DFT results

Within r²SCAN, Sn3Ge (space group P-4m2) is found to have a bulk modulus B0 of 48 GPa.